First-principles data

DFT-r2SCAN predicts that ScRhAu [P63/mmc] has a per-atom electron population of the occupied Sc(3d) states of 1.8, a centroid of the occupied Sc 3d PDOS (E_F = 0) of -2.83 eV, a per-atom electron population of the occupied Rh(4d) states of 8.6, a centroid of the occupied Rh 4d PDOS (E_F = 0) of -2.23 eV, a per-atom electron population of the occupied Au(5d) states of 9.6 and a centroid of the occupied Au 5d PDOS (E_F = 0) of -5.17 eV.
DFT-r2SCAN predicts that ScMgIn [P63/mmc, no. 194] has a per-atom electron population of the occupied Sc(3d) states of 1.9, a centroid of the occupied Sc 3d PDOS (E_F = 0) of -1.17 eV, a per-atom electron population of the occupied In(5s) states of 1.4, a centroid of the occupied In 5s PDOS (E_F = 0) of -5.82 eV, a per-atom electron population of the occupied In(5p) states of 3.3 and a centroid of the occupied In 5p PDOS (E_F = 0) of -2.00 eV.